PBE gives orthorhombic dicadmium stannate a formation energy of -1.30 eV/atom.

r2SCAN predicts that GaIn5N5As (space group P3m1) has a formation energy of -0.04 eV/atom.

PET-OMat-S (machine-learned potential) predicts that Ir5Si (space group Cmmm) has a formation energy of -0.07 eV/atom.

r2SCAN gives CrCsTeO6 (space group P312) a formation energy of -1.56 eV/atom.

r2SCAN predicts that LaNi9In2 (space group P4/mbm) has a formation energy of -0.20 eV/atom.

r2SCAN+SOC gives Ag2MgSiSe4 (space group I-42m) a formation energy of -0.60 eV/atom.

r2SCAN+rVV10 gives Bi3Pb3Ca10 (space group P-62m) a formation energy of -0.86 eV/atom.

r2SCAN gives Al8Ni2Ca (space group Pbam) a formation energy of -0.41 eV/atom.

AM05 gives Sn4Ni3 (space group C2/m) a formation energy of -0.29 eV/atom. Experimentally, it has a formation enthalpy of -168 kJ/mol, or -0.249 eV/atom (298 K).

HSE06+D3 gives BN (space group P63mc) a formation energy of -1.37 eV/atom. Measurements on BN (phase not stated) find a formation enthalpy of -254.4 kJ/mol (298 K).

r2SCAN+SOC gives AuCuZr8Hf2 (space group I4/mmm) a formation energy of -0.11 eV/atom.

r2SCAN gives Al3MnY3SiGe (space group P-6) (spins ferromagnetic) (remark: doubtful: it includes the strain energy of another functional's geometry) a formation energy of -0.69 eV/atom.

r2SCAN predicts that SrBi2Al2O7 (space group R32) has a formation energy of -2.42 eV/atom.

MACE-MPA-0 (machine-learned potential) gives Ge7S5SeTe (space group R3m) a formation energy of -0.18 eV/atom.

r2SCAN+rVV10 predicts that ZrCe2Na3Se6 (space group C2/m) has a formation energy of -1.78 eV/atom.

PBEsol gives pyrite-type palladium diarsenide a formation energy of -0.36 eV/atom.

HSE06 predicts that ZnSi7P2 (space group P-4m2) has a formation energy of -0.13 eV/atom.

r2SCAN+rVV10 predicts that In2SiS5 (space group P-1) has a formation energy of -0.71 eV/atom.

r2SCAN gives Pb2VO8Se2Cl (space group P2_1) a formation energy of -1.47 eV/atom.

r2SCAN+U predicts that Mn2Cu5O10 (space group P-1) has a formation energy of -0.97 eV/atom.

r2SCAN predicts that Y2Ni3GaSi4 (space group P-4m2) has a formation energy of -0.79 eV/atom.

r2SCAN gives CoPd2Sb8 (space group P-1) a formation energy of -0.08 eV/atom.

r2SCAN predicts that Fe5MnTi6 (space group Cmmm) has a formation energy of -0.21 eV/atom.

r2SCAN+U gives Ni3MoO6 (space group C2) a formation energy of -1.39 eV/atom.